Ca3N3W [Cmcm, orthorhombic] was studied in DFT (r2SCAN), where its average Ca Bader charge equals 1.41 e, its average W Bader charge equals 1.02 e and its average N Bader charge equals -1.75 e.
CeRb3S6Sc2 [C2/m, monoclinic] was studied in r2SCAN+rVV10 shifted to the HSE06 gap, where its refractive index at 589 nm normal to the ab plane equals 2.05, its refractive index at 589 nm for light polarized along a equals 2.17 and its RI at 589 nm (along b) equals 2.17.
C6ScZr5 [C2/m, monoclinic] was studied in DFT (r2SCAN), where its free-carrier plasma energy without interband screening equals 4.37 eV, its minimum principal-axis bare plasma energy ħω_p,min equals 4.31 eV, its lowest plasmon excitation energy equals 15.78 eV, its localized surface plasmon resonance quality factor −ε_1/ε_2 at 633 nm equals 0.08, its α_s (opaque sample) equals 47 % and its T_vis of a 10 nm film equals 37 %.
Within hybrid DFT (HSE06), Cl6Cs2K3Tl [C2/m, monoclinic] is found to have a calculated band gap of 5.22 eV.
Ba2HfO6Ti [P4mm, tetragonal] was studied in DFT (r2SCAN), where its upper limit of the phonon spectrum equals 802 cm-1, its average phonon wavenumber equals 301 cm-1, its Debye temperature from the mean phonon frequency equals 578 K, its largest phonon DOS gap equals 69 cm-1, its vibrational zero-point energy equals 56.0 meV/atom and its mass-specific isochoric heat capacity at 298 K equals 0.342 J g⁻¹ K⁻¹.
Within DFT (r2SCAN), BiKO6RaTe [P4/nmm, tetragonal] is found to have a formation energy relative to the convex hull of 0.0 meV/atom, a cohesive energy of 4.18 eV per atom, a density ρ of 7.46 g/cm^3 and a formation energy with SOC of -1.728 eV per atom.
Within r2SCAN + spin-orbit coupling, positive charge carriers (holes) in Ba6FGe2N [P2_1/c, monoclinic] (remark: The undoped crystal's own electrons and holes change the coefficient by 10 μV/K or more up to 10¹⁸ per cm³ at 600 K and up to 10¹⁹ at 900 K, and the second set's often at heavier doping and lower temperature too. Those values hang on the gap, and on giving electrons and holes the same relaxation time. r2SCAN usually makes a gap too narrow. HSE06 gives these bands a gap of 0.78 eV) is found to have a (PF/τ)_max (300 K) of 18 ×10¹⁰ W/(m K² s), a (PF/τ)_max (600 K) of 40 ×10¹⁰ W/(m K² s) and a (PF/τ)_max (900 K) of 52 ×10¹⁰ W/(m K² s).
Within DFT (r2SCAN), CsH3Mg [R-3m, rhombohedral] is found to have a r2SCAN band gap without spin-orbit coupling of 3.28 eV.